Calculated properties

| compound | space group | method | remark | result |
|---|---|---|---|---|
| Cu3IrCd8 | Pm-3m | r²SCAN+SOC | - | volume of the conventional unit cell (12 atoms) 244.1 Å³; volume per atom 20.34 Å³ |
| Cs4H2Te | Cmmm, #65 | r²SCAN+rVV10 | - | volume of the conventional unit cell (Z = 2) 627.5 Å³ |
| Y2ZrC3 | P-3m1 | mBEEF | - | volume of the conventional unit cell 90.86 Å³; number of formula units Z 1 |
| Mo2RhPt | Pmmm, #47 | PBEsol | - | volume of the conventional unit cell 58.32 Å³; number of atoms in the cell 4; volume per atom 14.58 Å³ |
| Zr3O | R32, #155 | MACE-MPA-0 (machine-learned potential) | - | volume of the conventional unit cell (hexagonal axes, Z = 12) 882.8 Å³ |
| TbNbO4 | C2/c, #15 | MACE-MPA-0 (machine-learned potential) | - | volume of the conventional unit cell 310.6 Å³; number of atoms in the cell 24; volume per atom 12.94 Å³ |
| Ba4Ga3Si | Pmm2, #25 | r2SCAN | - | volume of the conventional unit cell 277.2 Å³; number of atoms in the cell 8 |
| CrS | P6_3/mmc, #194 | HSE06 | not the ground state; doubtful | volume of the conventional unit cell (4 atoms) 66.80 Å³; volume per atom 16.70 Å³ |
| Sr3AgSn3 | C2/m | r2SCAN | - | volume of the conventional unit cell 887.0 Å³; number of formula units Z 4 |
| CdGaBiSe | P-6m2 | r²SCAN+D4 | - | volume of the conventional unit cell (Z = 1) 117.7 Å³ |
| BaPb2S3 | P-3m1, #164 | LDA | - | volume of the conventional unit cell (6 atoms) 161.5 Å³; volume per atom 26.92 Å³ |
| PdGa | Pnma | PBEsol | - | volume of the conventional unit cell 119.4 Å³; number of atoms in the cell 8 |
| w-AlN | - | PBE | - | volume of the conventional unit cell (4 atoms) 42.82 Å³; volume per atom 10.71 Å³ |
| LaMnNS | P4/nmm, #129 | r²SCAN+rVV10 | - | volume of the conventional unit cell 156.4 Å³; number of atoms in the cell 8 |
| Sr4NiPtCu2P4 | Imm2 | PBEsol | - | volume of the conventional unit cell (Z = 2) 485.1 Å³ |
| Ge4SiSb3 | R3m | optB86b-vdW | - | volume of the conventional unit cell (hexagonal axes) 1970 Å³; number of formula units Z 9 |
| HfNbW2Si2 | Amm2, #38 | MACE-MPA-0 (machine-learned potential) | - | volume of the conventional unit cell 191.1 Å³; number of atoms in the cell 12 |
| Zr2CSn MAX phase | - | SevenNet-0 (machine-learned potential) | - | volume of the conventional unit cell (Z = 2) 146.2 Å³ |
| LaZnAsO | R-3m, #166 | PBEsol | - | volume of the conventional unit cell (hexagonal axes) 454.2 Å³; number of atoms in the cell 24 |
| HfZr2O6 | P-3m1, #164 | MACE-MPA-0 (machine-learned potential) | - | volume of the conventional unit cell (Z = 1) 101.3 Å³ |
| YPtSb | Pnma, #62 | r2SCAN | - | volume of the conventional unit cell (12 atoms) 263.2 Å³ |
| VMnCd | I4mm, #107 | optB88-vdW | - | volume of the conventional unit cell 89.16 Å³; number of formula units Z 2 |
| TlInS2 | I222, #23 | vdW-DF | - | volume of the conventional unit cell 472.8 Å³; number of atoms in the cell 16; volume per atom 29.55 Å³ |
| AgInS2 | Pmn2_1, #31 | r2SCAN | - | volume of the conventional unit cell (Z = 2) 199.7 Å³ |